DFT results

According to r2SCAN, ScRhCuSi₂ [I4̄m2] has a unit-cell volume of 149.5 Å³ and a number of formula units Z of 2.
According to r2SCAN, Tb5ZrN6 [C2/m] has a unit-cell volume (Z = 2) of 343.4 Å³.
At the r2SCAN+rVV10 level, La₃BiPN [P2₁/m] shows a unit-cell volume of 367.6 Å³, a number of formula units Z of 2 and a volume per atom of 30.63 Å³.
According to HSE06+D3, Be₃I₄Br₂ [Pna2₁] has a unit-cell volume of 1020 Å³, a number of atoms in the cell of 36 and a volume per atom of 28.33 Å³.